DFT-r2SCAN gives CaNiRhP$_2$ in I4/mmm, #139 a ħω_p (intraband, unscreened) of 3.71 eV, a minimum unscreened plasma energy over polarizations of 1.38 eV, a lowest bulk plasmon energy of 18.96 eV, a plasmonic quality factor −ε$_1$/ε$_2$ at 633 nm of 0.29, a solar energy absorption of an opaque layer of 44 % and a VLT (10 nm film) of 30 %.

DFT-r2SCAN predicts that CrSiPO in P4/nmm, #129 has a density of 3.24 g/cm³.

r²SCAN with HSE06 band edges gives the point defect La$_{Sr}$ in Sr$_3$Ga$_2$O$_6$ in I4/mmm, #139 (site 2a at 0 0 0, in the growth that favours it most) a defect formation energy E^f for a mid-gap Fermi level of -1.19 eV.

DFT-r2SCAN predicts that HfNb$_2$O$_7$ in Pa$\bar{3}$, #205 has a magnetization M of 0.0 μ_B/atom.

DFT-r2SCAN gives orthorhombic PtSi a magnetization M of 0.0 μ_B/atom.

r²SCAN+rVV10 with HSE06 band edges predicts that V(100)/Ba$_2$In$_2$O$_5$(100) (remark: this method failed a lab check: a barrier's change between two metals on one substrate) has an n-type SBH of 1.42 eV and a p-type SBH of 0.757 eV.

r²SCAN+rVV10 predicts that LiBrCl$_4$ in P$\bar{1}$, #2 has a calculated VBM–CBM gap of 2.3 eV.

DFT-r2SCAN gives Ba$_3$Pt$_4$In$_7$ in C2/m, #12 a minimum Pt–In interatomic distance of 2.75 Å and a minimum Ba–Pt interatomic distance of 3.23 Å.

DFT-r2SCAN gives Cr4GeS8 in F-43m (at 600 K) a heat-carrier mean free path (median) of 60 nm, a median heat-carrier speed of 3.1 km s⁻¹ and a median τ of heat-carrying phonons of 17 ps.

DFT-r2SCAN predicts that the amorphous-SiO$_2$/mostly crystalline HfO$_2$ interface with a layer of lithium oxide (remark: a learned potential made the glass) has a gate threshold voltage shift of -0.852 V, an added thickness of 0.933 Å and an E$_{form}$ per cation w.r.t. crystalline oxide of -0.666 eV.

r²SCAN+rVV10 predicts that MgInBi in F$\bar{4}$3m, #216 has a CIELAB lightness L* of 92, a CIELAB a* (+ red, − green) of -1, a color parameter b* of 2 and a C* value in CIELAB color space of 2.

DFT-r2SCAN gives TlTaWO$_6$ in Ima2, #46 a density of 7.82 g/cm³, a decomposition energy ΔE$_d$ (compound minus competing phases) of -27 meV per atom and a cohesive energy E$_c$ of 6.35 eV/atom.